Computed values

At the HSE06+SOC level, mobile electrons in AgGaO8S2 (C2/m) shows a maximum S²σ/τ at room temperature of 2.9 ×10¹⁰ W/(m K² s), a maximum S²σ/τ at 600 K of 8.1 ×10¹⁰ W/(m K² s) and a maximum S²σ/τ at 900 K of 15 ×10¹⁰ W/(m K² s). According to r²SCAN+SOC, holes in TlSe-type InTe2Tl (remark: The undoped crystal's own electrons and holes change the coefficient by 10 μV/K or more up to 10¹⁸ per cm³ at 600 K and up to 10¹⁹ at 900 K, and the second set's often at heavier doping and lower temperature too. Those values hang on the gap, and on giving electrons and holes the same relaxation time. r2SCAN usually makes a gap too narrow. HSE06 gives these bands a gap of 0.84 eV) has a maximum S²σ/τ at room temperature of 3.8 ×10¹⁰ W/(m K² s), a maximum S²σ/τ at 600 K of 9.9 ×10¹⁰ W/(m K² s) and a maximum S²σ/τ at 900 K of 18 ×10¹⁰ W/(m K² s). According to r²SCAN+SOC, mobile electrons in BiMgPSr2 (Cmc2_1) (remark: The undoped crystal's own electrons and holes change the coefficient by 10 μV/K or more up to 10¹⁸ per cm³ at 900 K, and the second set's often at heavier doping and lower temperature too. Those values hang on the gap, and on giving electrons and holes the same relaxation time. r2SCAN usually makes a gap too narrow. HSE06 gives these bands a gap of 0.95 eV) has a peak τ-scaled power factor σS²/τ at room temperature under the constraint abs(S) ≥ 100 μV K⁻¹ of 3.6 ×10¹⁰ W/(m K² s), a peak τ-scaled power factor σS²/τ at 600 K under the constraint abs(S) ≥ 100 μV K⁻¹ of 10 ×10¹⁰ W/(m K² s) and a peak τ-scaled power factor σS²/τ at 900 K under the constraint abs(S) ≥ 100 μV K⁻¹ of 22 ×10¹⁰ W/(m K² s). According to HSE06+SOC, mobile electrons in CuO3Ta (Pnma) has a maximum S²σ/τ at room temperature of 31 ×10¹⁰ W/(m K² s), a maximum S²σ/τ at 600 K of 70 ×10¹⁰ W/(m K² s) and a maximum S²σ/τ at 900 K of 100 ×10¹⁰ W/(m K² s). At the HSE06+SOC level, holes in CoHfP (Pnma) shows a maximum S²σ/τ at room temperature of 10 ×10¹⁰ W/(m K² s), a maximum S²σ/τ at 600 K of 10 ×10¹⁰ W/(m K² s) and a maximum S²σ/τ at 900 K of 5.0 ×10¹⁰ W/(m K² s). According to r²SCAN+SOC, holes in BaZn(BO3)F (P-6) has a maximum S²σ/τ at room temperature of 19 ×10¹⁰ W/(m K² s), a maximum S²σ/τ at 600 K of 34 ×10¹⁰ W/(m K² s) and a maximum S²σ/τ at 900 K of 36 ×10¹⁰ W/(m K² s). According to HSE06+SOC, holes in Ba2InGaO5 (Imma) has a maximum S²σ/τ at room temperature of 7.5 ×10¹⁰ W/(m K² s), a maximum S²σ/τ at 600 K of 14 ×10¹⁰ W/(m K² s) and a maximum S²σ/τ at 900 K of 20 ×10¹⁰ W/(m K² s). At the HSE06+SOC level, mobile electrons in LaO3Y (Ibca) shows a maximum S²σ/τ at room temperature of 3.1 ×10¹⁰ W/(m K² s), a maximum S²σ/τ at 600 K of 8.0 ×10¹⁰ W/(m K² s) and a maximum S²σ/τ at 900 K of 12 ×10¹⁰ W/(m K² s). According to r²SCAN+SOC, electrons in AgIrS2 (P21/m) (remark: The undoped crystal's own electrons and holes change the coefficient by 10 μV/K or more up to 10¹⁸ per cm³ at 900 K, and the second set's often at heavier doping and lower temperature too. Those values hang on the gap, and on giving electrons and holes the same relaxation time. r2SCAN usually makes a gap too narrow. HSE06 gives these bands a gap of 1.82 eV) has a maximum S²σ/τ at room temperature of 16 ×10¹⁰ W/(m K² s), a maximum S²σ/τ at 600 K of 42 ×10¹⁰ W/(m K² s) and a maximum S²σ/τ at 900 K of 74 ×10¹⁰ W/(m K² s). At the HSE06+SOC level, holes in TiO2-II (Pbcn) shows a maximum S²σ/τ at room temperature of 14 ×10¹⁰ W/(m K² s), a maximum S²σ/τ at 600 K of 41 ×10¹⁰ W/(m K² s) and a maximum S²σ/τ at 900 K of 61 ×10¹⁰ W/(m K² s). At the r²SCAN+SOC level, holes in Cu2LiP2Sm (P-3m1) (remark: The undoped crystal's own electrons and holes change the coefficient by 10 μV/K or more up to 10²¹ per cm³ at 300 K, up to 10²¹ at 600 K and up to 10²¹ at 900 K, and the second set's often at heavier doping and lower temperature too. Those values, of which some even have their sign reversed, hang on the overlap, and on giving electrons and holes the same relaxation time. r2SCAN can close a real gap. In the DFT code and without spin-orbit coupling, HSE06 gives these bands no gap) shows a maximum S²σ/τ at room temperature of 1.5 ×10¹⁰ W/(m K² s), a maximum S²σ/τ at 600 K of 5.9 ×10¹⁰ W/(m K² s) and a maximum S²σ/τ at 900 K of 13 ×10¹⁰ W/(m K² s). At the HSE06+SOC level, mobile electrons in AsO6SrTa (P312) shows a maximum S²σ/τ at room temperature of 3.9 ×10¹⁰ W/(m K² s), a maximum S²σ/τ at 600 K of 11 ×10¹⁰ W/(m K² s) and a maximum S²σ/τ at 900 K of 19 ×10¹⁰ W/(m K² s). At the r²SCAN+SOC level, electrons in Hg4BeSe5 (I-4) (remark: The undoped crystal's own electrons and holes change the coefficient by 10 μV/K or more up to 10¹⁸ per cm³ at 600 K and up to 10¹⁹ at 900 K, and the second set's often at heavier doping and lower temperature too. Those values hang on the gap, and on giving electrons and holes the same relaxation time. r2SCAN usually makes a gap too narrow. HSE06 gives these bands a gap of 0.50 eV) shows a maximum S²σ/τ at room temperature of 0.51 ×10¹⁰ W/(m K² s), a maximum S²σ/τ at 600 K of 1.9 ×10¹⁰ W/(m K² s) and a maximum S²σ/τ at 900 K of 3.9 ×10¹⁰ W/(m K² s). According to r²SCAN+SOC, mobile electrons in AgBGeO4 (I-4) has a maximum S²σ/τ at room temperature of 2.6 ×10¹⁰ W/(m K² s), a maximum S²σ/τ at 600 K of 7.3 ×10¹⁰ W/(m K² s) and a maximum S²σ/τ at 900 K of 13 ×10¹⁰ W/(m K² s). According to r²SCAN+SOC, mobile electrons in AsBeLi (P4/nmm) has a maximum S²σ/τ at room temperature of 24 ×10¹⁰ W/(m K² s), a maximum S²σ/τ at 600 K of 67 ×10¹⁰ W/(m K² s) and a maximum S²σ/τ at 900 K of 110 ×10¹⁰ W/(m K² s). According to r²SCAN+SOC, mobile electrons in CaP2 (P2_1/c) (remark: The undoped crystal's own electrons and holes change the coefficient by 10 μV/K or more up to 10¹⁸ per cm³ at 900 K, and the second set's often at heavier doping and lower temperature too. Those values hang on the gap, and on giving electrons and holes the same relaxation time. r2SCAN usually makes a gap too narrow. HSE06 gives these bands a gap of 1.52 eV) has a maximum S²σ/τ at room temperature of 10 ×10¹⁰ W/(m K² s), a maximum S²σ/τ at 600 K of 28 ×10¹⁰ W/(m K² s) and a maximum S²σ/τ at 900 K of 43 ×10¹⁰ W/(m K² s).